Within r²SCAN, enargite-type Cu₃PSe₄ is found to have a unit cell volume of 326.3 Å³, a number of formula units Z of 2 and a volume per atom of 20.40 Å³.

Within optB86b-vdW, monoclinic Sn₃O₄ (C2/m) is found to have a unit cell volume (14 atoms) of 232.3 Å³.

Within PBEsol, fluorite CaF₂ is found to have a unit cell volume of 159.8 Å³ and a number of formula units Z of 4.

Within r2SCAN+rVV10, tetragonal MgBeTe₂ (I4̄2d) is found to have a unit cell volume of 440.0 Å³ and a number of atoms in the cell of 16.

YMg6Zn6 (Immm) was studied in r²SCAN, where its unit cell volume (Z = 2) equals 473.7 Å³.

Within LDA, trigonal BaCa₂Bi₂ (P3̄m1) is found to have a unit cell volume (5 atoms) of 190.4 Å³.

tetragonal ordered Hf₀.₅Ti₀.₅O₂ (I4̄m2) was studied in PBE+U, where its unit cell volume equals 158.4 Å³ and its number of atoms in the cell equals 12.

Pb3Zr2N2S2 (P3m1) was studied in r2SCAN+rVV10, where its unit cell volume (Z = 1) equals 192.5 Å³.

Within LDA, rhombohedral ordered AlP₀.₅As₀.₅ (R3̄m) is found to have a unit cell volume (hexagonal axes) of 201.3 Å³ and a number of atoms in the cell of 12.

orthorhombic Sc₂Se₃ (Fddd) was studied in r2SCAN+rVV10, where its unit cell volume equals 1906 Å³, its number of atoms in the cell equals 80 and its volume per atom equals 23.83 Å³.

Within r²SCAN, orthorhombic Cs₂LiAs (Cmcm) is found to have a unit cell volume (Z = 4) of 602.4 Å³.

Within r2SCAN+U, monoclinic K₂LiNpBr₆ (P2₁/c) is found to have a unit cell volume of 649.8 Å³ and a number of formula units Z of 2.